First-principles data

With HSE06, we obtain for HfTiSi in P4/nmm a lowest ω_opt(Γ) (< 0 if imaginary) of 81.64 cm^-1.
With r2SCAN+rVV10, we obtain for a film of trigonal Ta2C (10-10) on B1 CdO (100) (remark: this method failed a lab check: work of separation) a work of separation (WoS) of 3.88 J m-2.
With r2SCAN+U, we obtain for the titanium vanadium fluoride TiVF6 in No. 225 a stiffness coefficient c11 of 244 GPa, a stiffness coefficient c12 of 16.2 GPa and a stiffness coefficient c44 of 19.0 GPa.
With r2SCAN, we obtain for Au6GeBi2 in No. 164 a principal EFG component Vzz at the Ge site of -4.21 ×10²¹ V/m², an EFG asymmetry parameter η at the Ge site of 0.00, a magnitude of e²qQ/h at the Ge site of 19.9 MHz, a highest ν_NQR(Ge) of 3.32 MHz, a principal EFG component Vzz at the Bi site of 5.84 ×10²¹ V/m² and an EFG asymmetry parameter η at the Bi site of 0.00.